DFT results

With DFT (r2SCAN), we obtain for orthorhombic PbHfO₄ in Cmmm, #65 a lowest optical phonon frequency at Γ (imaginary shown as negative) of 97.01 cm⁻¹, an αV/3 (300 K) of 3.243 ppm/K, an overall Grueneisen parameter (T = 300 K) of 0.714, a heat capacity at constant pressure (300 K) of 118.38 J/(mol K) and a third-law entropy at 298.15 K of 131.28 J/(mol K).
With DFT (r2SCAN), we obtain for orthorhombic Ga₃Au₅Y₂ in Cmc2₁, #36 an E_hull of 16 meV atom⁻¹, a cohesive energy (E_coh) of 4.03 eV atom⁻¹, a N(EF) of 0.41 per eV per atom, a bare Sommerfeld coefficient of 9.6 mJ/(mol K²), a crystallographic density Dx of 11.83 g/cc and a formation enthalpy with spin-orbit coupling of -0.666 eV atom⁻¹.
With PBEsol+DMFT, we obtain for monoclinic Ni₅V in C2/m, #12 a γ of 17.520 mJ/(mol K²).
With r2SCAN, quasi-harmonic to first order, at constant pressure, with the electrons' part, if any, we obtain for CaFe2O4-type Y₂SrO₄ a constant-pressure heat capacity Cp at room temperature computed with the r2SCAN functional of 148.4 J/(mol K).
With DFT (r2SCAN), we obtain for anti-CdI2-type Ta₂C a vibrational entropy S_vib at T = 50 K of 4.5 J/(mol K), a vibrational entropy S_vib at T = 100 K of 20.7 J/(mol K), a vibrational entropy S_vib at T = 200 K of 49.5 J/(mol K), a vibrational entropy S_vib at T = 298 K of 71.4 J/(mol K), a vibrational entropy S_vib at T = 600 K of 117.0 J/(mol K) and a vibrational entropy S_vib at T = 1000 K of 153.6 J/(mol K). Experiment gives it a standard entropy of 83.7 J/(mol K) (hexagonal, 298 K).
Calculations on monoclinic ReKBr₆ in C2/c, #15 with r2SCAN+rVV10 yield an E_hull of 16 meV atom⁻¹, a cohesive energy (E_coh) of 3.01 eV atom⁻¹, a N(EF) of 0.35 per eV per atom, a bare Sommerfeld coefficient of 6.56 mJ/(mol K²), a crystallographic density Dx of 4.82 g/cc and a formation enthalpy with spin-orbit coupling of -0.774 eV atom⁻¹.
Calculations on LaCu2Au in Cmcm with DFT (r2SCAN) yield an E_hull of 63 meV atom⁻¹, a cohesive energy (E_coh) of 4.18 eV atom⁻¹, a N(EF) of 0.49 per eV per atom, a bare Sommerfeld coefficient of 4.64 mJ/(mol K²), a crystallographic density Dx of 9.97 g/cc and a formation enthalpy with spin-orbit coupling of -0.407 eV atom⁻¹.
With DFT (r2SCAN), we obtain for rhombohedral InRh₄Y₃ in R-3m, #166 an E_hull of 17 meV atom⁻¹, a cohesive energy (E_coh) of 5.39 eV atom⁻¹, a N(EF) of 0.38 per eV per atom, a bare Sommerfeld coefficient of 7.20 mJ/(mol K²) and a crystallographic density Dx of 8.69 g/cc.
With DFT (r2SCAN), we obtain for orthorhombic Pt₅Sb₂ in Cmcm, #63 an E_hull of 0.0 meV atom⁻¹, a cohesive energy (E_coh) of 5.09 eV atom⁻¹, a N(EF) of 0.54 per eV per atom, a bare Sommerfeld coefficient of 8.96 mJ/(mol K²), a crystallographic density Dx of 15.98 g/cc and a formation enthalpy with spin-orbit coupling of -0.262 eV atom⁻¹.
With r2SCAN+U+rVV10, we obtain for monoclinic MoOF₃ in Cm, #8 a vibrational entropy S_vib at T = 50 K of 8.0 J/(mol K), a vibrational entropy S_vib at T = 100 K of 29.5 J/(mol K), a vibrational entropy S_vib at T = 200 K of 74.0 J/(mol K), a vibrational entropy S_vib at T = 298 K of 109.5 J/(mol K), a vibrational entropy S_vib at T = 600 K of 185.0 J/(mol K) and a vibrational entropy S_vib at T = 1000 K of 246.0 J/(mol K).
With DFT (r2SCAN), we obtain for CeGa6 in P4/nbm an E_hull of 0.0 meV atom⁻¹, a cohesive energy (E_coh) of 3.38 eV atom⁻¹, a N(EF) of 0.17 per eV per atom, a bare Sommerfeld coefficient of 2.80 mJ/(mol K²) and a crystallographic density Dx of 6.65 g/cc. In the lab, it shows a density of 6.59 g/cm³ (PuGa6 type, X-ray density, X-ray diffraction).
With r2SCAN+rVV10, we obtain for tetragonal SrTe₂ in I4/mcm, #140 an isochoric heat capacity CV at T = 50 K of 42.3 J/(mol K), an isochoric heat capacity CV at T = 100 K of 63.0 J/(mol K), an isochoric heat capacity CV at T = 200 K of 71.4 J/(mol K), an isochoric heat capacity CV at T = 298 K of 73.2 J/(mol K), an isochoric heat capacity CV at T = 600 K of 74.4 J/(mol K) and an isochoric heat capacity CV at T = 1000 K of 74.7 J/(mol K).
Calculations on tetragonal Ru₂YSi₂ in I4/mmm, #139 with DFT (r2SCAN) yield an isochoric heat capacity CV at T = 50 K of 21.5 J/(mol K), an isochoric heat capacity CV at T = 100 K of 57.5 J/(mol K), an isochoric heat capacity CV at T = 200 K of 95.5 J/(mol K), an isochoric heat capacity CV at T = 298 K of 109.5 J/(mol K), an isochoric heat capacity CV at T = 600 K of 120.5 J/(mol K) and an isochoric heat capacity CV at T = 1000 K of 123.0 J/(mol K).
Calculations on tetragonal ZnGdAsO in P4/nmm, #129 with DFT (r2SCAN) yield a vibrational entropy S_vib at T = 50 K of 14.8 J/(mol K), a vibrational entropy S_vib at T = 100 K of 44.4 J/(mol K), a vibrational entropy S_vib at T = 200 K of 93.2 J/(mol K), a vibrational entropy S_vib at T = 298 K of 127.6 J/(mol K), a vibrational entropy S_vib at T = 600 K of 193.2 J/(mol K) and a vibrational entropy S_vib at T = 1000 K of 243.2 J/(mol K).
Calculations on monoclinic GaZn₂Cu₆ in C2/m, #12 with DFT (r2SCAN) yield an E_hull of 29 meV atom⁻¹, a cohesive energy (E_coh) of 3.31 eV atom⁻¹, a N(EF) of 0.26 per eV per atom, a bare Sommerfeld coefficient of 5.58 mJ/(mol K²) and a crystallographic density Dx of 8.77 g/cc.
With r2SCAN+rVV10, we obtain for non-crystalline Si-Zr-Mg-O-N (cation ratio Si:Zr:Mg = 66:19:15, N/(N+O) = 0.35) (remark: a learned potential made the glass) a vibrational entropy at 300 K of 1.70 k_B per atom and a zero point energy EZP of 95.5 meV atom⁻¹.